Simulation summary

orthorhombic Na2ZnSi2O6 (Fdd2), free carriers (electrons)
functional: HSE06+SOC
highest power factor over relaxation time (300 K): 2.9 ×10¹⁰ W/(m K² s)
highest power factor over relaxation time (600 K): 8.0 ×10¹⁰ W/(m K² s)
highest power factor over relaxation time (900 K): 15 ×10¹⁰ W/(m K² s)

Rb2N2F (C2/m)
functional: DFT (r2SCAN)
density of states within about 0.4 eV of the Fermi level: 0.408 states/eV per atom
highest zone-centre vibration of the computed cell: 1942 cm⁻¹

monoclinic Na7Y2(P3O10)(P2O7)2 (P2/c)
functional: DFT (r2SCAN)
electron mass (at 8° from c): 0.55 m_e
electron mass (along b): 0.56 m_e
electron mass (at 8° from the normal to the bc plane): 0.64 m_e

orthorhombic CO (carbon monoxide) (Pnma)
functional: DFT (LDA)
remark: doubtful
hole mass (harmonic mean over directions): 5.253 m_e

CsTlSiS3 (P-1)
functional: r2SCAN+rVV10
electrons per atom (filled shells, Cs 5p): 6.0
band centre from the valence band top (filled shells, Cs 5p): -7.66 eV
electrons per atom (filled shells, Tl 6s): 1.9
band centre from the valence band top (filled shells, Tl 6s): -3.74 eV
electrons per atom (filled shells, Tl 6p): 0.9
electrons per atom (filled shells, Si 3p): 2.2

cubic ZrIrCuSn (F-43m)
functional: DFT (r2SCAN)
calculated least direct gap: 1.02 eV
calculated band gap with spin-orbit coupling: 0.37 eV

monoclinic Tl2PmDyS4 (P2/m)
functional: r2SCAN+rVV10
nearest neighbours (Dy–S): 2.75 Å
nearest neighbours (Pm–S): 2.81 Å
nearest neighbours (Tl–S): 3.19 Å

trigonal Ga7AlN5As3 (P3m1), (0001) biaxial strain, ε = -1.5%
functional: DFT-PBEsol
remark: without LO-TO splitting
highest zone-center phonon frequency: 607 cm⁻¹

Ba2Ni2Sn2N (C2/m)
functional: DFT (r2SCAN)
colour CIELAB (L*): 72
colour CIELAB (a*): 1
colour CIELAB (b*): 3
colour CIELAB (C*): 4

orthorhombic YMoC2 (1 0 1) surface (Pnma), Y-terminated, with C and Y beneath
functional: DFT (r2SCAN)
tensile surface stress averaged over directions: -3.3 N/m

orthorhombic Na2TiSnF8 (Cmmm)
functional: DFT (r2SCAN)
electrons per atom (filled shells, Ti 3d): 1.7
band centre from the valence band top (filled shells, Ti 3d): -6.07 eV
electrons per atom (filled shells, Sn 5s): 1.8
band centre from the valence band top (filled shells, Sn 5s): -3.54 eV
electrons per atom (filled shells, Sn 5p): 0.6
band centre from the valence band top (filled shells, Sn 5p): -4.77 eV

hexagonal Fe3Ni3Sb2As (P-6)
functional: SevenNet-0 (machine-learned potential)
remark: not the ground state
formation energy: -0.03 eV per atom

Ba6SrCa2 (Fmmm)
functional: DFT (r2SCAN)
nearest neighbours (Ba–Ca): 4.16 Å
nearest neighbours (Ba–Sr): 4.24 Å

monoclinic Cu2HgSnTe3S (Cm), for T = 300 K
functional: r2SCAN+rVV10
frequency below which heat is carried in 100 nm grains (50%): 35 cm-1
frequency below which heat is carried in 100 nm grains (90%): 82 cm-1

orthorhombic BaPt2Al (Pnma), start: r²SCAN
functional: G0W0@r2SCAN
lifetime of electrons at 2 eV by G0W0: 7.6 fs
inelastic mean free path of electrons at 2 eV by G0W0: 2.8 nm
lifetime of holes at 2 eV by G0W0: 8.5 fs
inelastic mean free path of holes at 2 eV by G0W0: 0.8 nm
inelastic mean free path of electrons at 5 eV by G0W0: 0.8 nm

monoclinic LaMoN3 (P2_1/m), (001) biaxial strain, ε = -2%
functional: DFT (r2SCAN)
calculated band gap: 1.56 eV

monoclinic Ni2RhIr3 (C2/c)
functional: DFT (r2SCAN)
plasma frequency: 4.25 eV
rms Fermi velocity: 2.89 ×10⁵ m/s
resistivity times mean free path: 8.83 ×10⁻¹⁶ Ω m²
lowest plasma frequency: 3.30 eV
highest plasma frequency: 5.27 eV
resistivity times mean free path along best axis: 5.98 ×10⁻¹⁶ Ω m²

chalcopyrite silver gallium selenide
functional: HSE06+SOC
undoped Seebeck coefficient (a, 900 K): -563 μV/K
undoped Seebeck coefficient (c, 900 K): -566 μV/K

tetragonal ZnMn(SeO4)2 (I-4m2)
functional: r2SCAN+U
distance to the next valence band of its spin: 0.08 eV

tetragonal bilayer strontium ruthenate, +2% biaxial strain parallel to (110), zero out-of-plane strain
functional: HISS
calculated band gap: 0.00 eV

monoclinic KGaSe2 (1 1 1) surface (C2/c)
functional: r2SCAN+rVV10
surface energy: 0.43 J/m²

orthorhombic SiS (silicon monosulfide) (Cmc2_1)
functional: rev-vdW-DF2
remark: doubtful: the gap is so narrow that the bands may be crossed or inverted
calculated band gap: 0.03 eV

Pm-3m LaPd3(110) on I41/amd TiO2(101)
functional: r2SCAN+rVV10
remark: this method failed a lab check: work of separation
work of separation: 1.43 J/m²

triclinic CuTa2O6 (copper(II) tantalate) (P-1)
functional: DFT-PBEsol
remark: not the ground state
calculated widest gap near the Fermi level: 1.514 eV
calculated gap between filled and empty levels: 0.229 eV
experiment: CuTa2O6 (phase not stated): band gap = 2.4 eV (approximate)

Ni0.25Mg0.75PdF6 (R-3), random alloy
functional: r2SCAN+U
mean sizes of spin moments in atomic spheres (Ni): 1.73 μB

tetragonal Li4Au2PbSn (P-4m2)
functional: DFT (r2SCAN)
states at Fermi level with spin-orbit coupling: 0.26 per eV per atom

orthorhombic CaGaSb (Cmcm)
functional: r2SCAN+rVV10
sunlight absorbed by an opaque piece: 59 %
daylight through a 10 nm film: 25 %
width of hyperbolic range: 0.00 eV
mean interband ε2 from 800 to 2500 nm: 3.9

orthorhombic Ba2GaSi3 (Fmmm)
functional: DFT (r2SCAN)
mean Bader charge (Ba): 1.13 e
mean Bader charge (Ga): -0.34 e
mean Bader charge (Si): -0.64 e

Cs2SrIrO6 (Fm-3m)
functional: DFT (r2SCAN)
states at Fermi level with spin-orbit coupling: 0.53 per eV per atom

monoclinic MgInF3 (C2/m), free carriers (electrons)
functional: r2SCAN+SOC
Seebeck coefficient at 300 K (doping 1e+18 per cm³): -584 μV/K
Seebeck coefficient at 300 K (doping 1e+19 per cm³): -387 μV/K
Seebeck coefficient at 300 K (doping 1e+20 per cm³): -202 μV/K

tetragonal In4GeS3 (I4/mmm)
functional: r2SCAN+SOC
remark: The undoped crystal's own electrons and holes change the coefficient by 10 μV/K or more up to 10²¹ per cm³ at 300 K, up to 10²¹ at 600 K and up to 10²¹ at 900 K, and the second set's often at heavier doping and lower temperature too. Those values, of which some even have their sign reversed, hang on the overlap, and on giving electrons and holes the same relaxation time. r2SCAN can close a real gap. HSE06 gives these bands no gap
undoped conductivity over relaxation time (300 K): 500 ×10¹⁸ per Ω m s
undoped conductivity over relaxation time (600 K): 500 ×10¹⁸ per Ω m s
undoped conductivity over relaxation time (900 K): 490 ×10¹⁸ per Ω m s

monoclinic Sr2H4SeS3 (Cm), uniaxially strained by -1% along [001]
functional: rVV10
lowest optical phonon at the zone centre (negative if imaginary): 15.16 cm⁻¹